Simulation summary

BaSrMn2O6 [P4/mmm] by PBEsol (remark: not the ground state) => unit cell volume 113.7 Å³, number of formula units Z 1